First-principles data

MnRh2Zn in #123 by DFT (r2SCAN) => per-atom electron population of the occupied Mn(3d) states 5.5, barycentre of the filled part of the Mn 3d band referenced to the Fermi energy -2.80 eV, per-atom electron population of the occupied Rh(4d) states 8.6, barycentre of the filled part of the Rh 4d band referenced to the Fermi energy -2.38 eV, per-atom electron population of the occupied Zn(3d) states 10, barycentre of the filled part of the Zn 3d band referenced to the Fermi energy -6.81 eV
Au3Sb2 in #166 by DFT (r2SCAN) => per-atom electron population of the occupied Au(5d) states 9.6, barycentre of the filled part of the Au 5d band referenced to the Fermi energy -4.70 eV, per-atom electron population of the occupied Sb(5s) states 1.9, barycentre of the filled part of the Sb 5s band referenced to the Fermi energy -9.31 eV, per-atom electron population of the occupied Sb(5p) states 3.4, barycentre of the filled part of the Sb 5p band referenced to the Fermi energy -3.57 eV
Sr3Bi9Ta7SiO36 in #1 by DFT (r2SCAN) => per-atom electron population of the occupied Si(3p) states 0.9, centroid of the occupied Si 3p PDOS (E_VBM = 0) -4.94 eV, per-atom electron population of the occupied O(2p) states 5.0, centroid of the occupied O 2p PDOS (E_VBM = 0) -2.56 eV
YSc5Ga6 in #71 by DFT (r2SCAN) => per-atom electron population of the occupied Ga(4p) states 2.3, barycentre of the filled part of the Ga 4p band referenced to the Fermi energy -2.70 eV
monoclinic potassium hexacyanoferrate(III) in #14 by DFT (r2SCAN) => per-atom electron population of the occupied N(2p) states 3.7, centroid of the occupied N 2p PDOS (E_VBM = 0) -2.75 eV
Tl2PuTe2O8 in #2 by r2SCAN+rVV10 => per-atom electron population of the occupied Tl(6s) states 1.8, centroid of the occupied Tl 6s PDOS (E_VBM = 0) -2.89 eV, per-atom electron population of the occupied Tl(6p) states 0.6, centroid of the occupied Tl 6p PDOS (E_VBM = 0) -2.80 eV, per-atom electron population of the occupied Pu(6d) states 1.6, centroid of the occupied Pu 6d PDOS (E_VBM = 0) -4.28 eV
Cs3RbTl2I6 in C2/m by r2SCAN+rVV10 => per-atom electron population of the occupied Cs(5p) states 6.0, centroid of the occupied Cs 5p PDOS (E_VBM = 0) -7.36 eV, per-atom electron population of the occupied Rb(4p) states 6.0, centroid of the occupied Rb 4p PDOS (E_VBM = 0) -9.74 eV, per-atom electron population of the occupied Tl(6s) states 2.0, centroid of the occupied Tl 6s PDOS (E_VBM = 0) -3.60 eV
La2PS in #123 by r2SCAN+rVV10 => per-atom electron population of the occupied La(5d) states 2.0, per-atom electron population of the occupied La(4f) states 0.2, barycentre of the filled part of the La 4f band referenced to the Fermi energy -2.40 eV, per-atom electron population of the occupied P(3p) states 3.8, barycentre of the filled part of the P 3p band referenced to the Fermi energy -2.60 eV, per-atom electron population of the occupied S(3p) states 4.5